Computed values

## jacobsite (MnFe2O4)
r2SCAN+U results
cell volume: 621.0 Å³
number of atoms in the cell: 56
volume per atom: 11.09 Å³

## TiSe2Cl2 [P-1]
PET-OMAD-S+D3(BJ) (machine-learned potential) results
cell volume: 209.2 Å³
number of atoms in the cell: 10
volume per atom: 20.92 Å³

## AgLaPt2Al2 [#164]
r2SCAN meta-GGA results
cell volume: 116.0 Å³
number of atoms in the cell: 6

## MgCu2SiS4 [#31]
r2SCAN meta-GGA results
cell volume (16 atoms): 297.6 Å³

## FeNbV2O8 [#10]
r2SCAN+U results
cell volume: 126.8 Å³
number of atoms in the cell: 12
volume per atom: 10.57 Å³

## Ag10Zn2AsP [#139]
HSE12s results
cell volume: 516.8 Å³
number of formula units Z: 2

## Ge2As2Te5 [#164]
DFT-LDA results
cell volume (Z = 1): 231.7 Å³
volume per atom: 25.74 Å³

## GeBiSbSe4 [#119]
WC results
cell volume (14 atoms): 369.6 Å³
volume per atom: 26.40 Å³

## C6H5I2N [#19]
CHGNet 0.3.0+D3(BJ) (machine-learned potential) results
cell volume (Z = 4): 794.1 Å³

## ZrSnTe4 [#10]
rev-vdW-DF2 results
cell volume: 190.5 Å³
number of atoms in the cell: 6
volume per atom: 31.76 Å³

## Ca4Pd3AuAl4Ge4 [#160]
GGA-PBEsol results
cell volume (hexagonal axes): 992.6 Å³
number of atoms in the cell: 48

## ZrRu2Si [#225]
PET-MAD-S 1.6 (machine-learned potential) results
cell volume: 233.7 Å³
number of atoms in the cell: 16

## CdZnAlIn3O8 [#160]
r2SCAN meta-GGA results
cell volume (hexagonal axes): 523.0 Å³
number of atoms in the cell: 42

## InBi3 [#229]
r2SCAN meta-GGA results
cell volume (Z = 2): 261.3 Å³

## CaLaInSn [Amm2]
DFT-LDA results
cell volume: 237.3 Å³
number of atoms in the cell: 8

## SrMgCu2Cd2 [#164]
PET-OMAD-S (machine-learned potential) results
cell volume: 128.5 Å³
number of formula units Z: 1